According to DFT-r2SCAN, CuW₂N₃ (P6₃/mmc) (face: (0 0 1), rich: N) has a surface energy of the most stable (001) termination in the N-rich limit of 2.07 J/m2 and a work function of the energetically preferred (001) termination in the nitrogen-rich limit of 7.27 eV.